Simulation summary

Calculations on a (011)-oriented surface of monoclinic strontium aluminate with r2SCAN yield a surface formation energy of 1.49 J/m2. Calculations on KTlIn2Cl8 in I-4 with r²SCAN+rVV10 yield an energy above hull (E_hull) of 29 meV per atom, a cohesive energy of 3.15 eV/atom, a theoretical density of 3.55 g/cm3 and a formation energy with SOC of -1.542 eV/atom. Calculations on Co2Si in Pnma with HSE06 yield a theoretical energy band gap of 0.00 eV. When it is measured, the band gap is 0 eV (metallic, no gap). Calculations on Mn2Ir6B in Fm-3m with r2SCAN yield a cell volume per atom of 13.6 Å³ per atom. Calculations on AcMg2NbN4 in Pmn2_1 with r2SCAN yield a magnesium electric field gradient (V_zz) of 0.89 ×10²¹ V/m², an EFG asymmetry parameter η at the Mg site of 0.57, a magnitude of the Mg quadrupole coupling constant of 4.29 MHz, a Mg NQR frequency ν_NQR (highest line) of 1.22 MHz, an actinium electric field gradient (V_zz) of 23.3 ×10²¹ V/m² and an EFG asymmetry parameter η at the Ac site of 0.26. With HSE06, we obtain for ZnIn2GeN4 in I-42m a theoretical minimum vertical gap between the valence and conduction bands of 1.54 eV and a theoretical energy gap including spin-orbit interaction of 1.54 eV. With r2SCAN, we obtain for alpha-BaZn2As2 in Pnma an As 4p electron count per atom (filled states) of 4.8 and a mean energy of the filled arsenic 4p states measured from the valence band edge of -2.74 eV. With r2SCAN, we obtain for AgPN2 in I-42d an energy above hull (E_hull) of 114 meV per atom, a cohesive energy of 4.13 eV/atom and a theoretical density of 6.28 g/cm3. Calculations on amorphous Ta51Ti28Al16Nb5 oxide with r²SCAN+rVV10 (remark: a learned potential made the glass) yield a density (d) of 6.028 g/cm3, a Young's modulus (Y) of 101.952 GPa, a mean cation coordination number of 5.386, an average bond distance of 1.932 Å and an E_form of -3.101 eV/atom. Calculations on Fe4Ti2O9 in Cc with r²SCAN+U shifted to the HSE06 gap yield a theoretical onset–gap separation (E_onset − E_gap) of 0.10 eV, an optical absorption edge at 10 μm⁻¹ (direct transitions only) of 1.79 eV, a direct optical absorption coefficient α at λ = 589 nm of 2.6 per μm and a η_max of an ideal 0.5 μm thick solar cell (direct transitions only) of 27.7 %. With r²SCAN+rVV10, we obtain for a tetragonal InGaSb2(100) [zincblende (110)]/cubic Cu3TaSe4(110) junction an ideal work of separation of 0.595 J/m2, a minimum distance across the interface d_min of 2.47 Å and a potential step due to the interface dipole of 0.156 eV. Calculations on Fe2RhAl3 in P4/mmm with r2SCAN yield a N_3d(E_F) of Fe in states/(eV·Fe atom) of 0.80, a N_4d(E_F) of Rh in states/(eV·Rh atom) of 0.24 and a N_3p(E_F) of Al in states/(eV·Al atom) of 0.13.